Simulation summary

[DFT-PBEsol] Mg3Ge2 (space group P4_32_12, No. 96): volume of the unit cell = 392.1 Å³, number of formula units Z = 4
[DFT-PBEsol] Pt4Ag (space group R-3m): volume of the unit cell (hexagonal axes, Z = 3) = 229.0 Å³, volume per atom = 15.27 Å³
[DFT-PBE] HfTi2Mo3N6 (space group P3m1, No. 156): volume of the unit cell (12 atoms) = 122.8 Å³
[DFT-PBEsol] LuAlO3 (space group R3m, No. 160): volume of the unit cell (hexagonal axes, Z = 3) = 169.8 Å³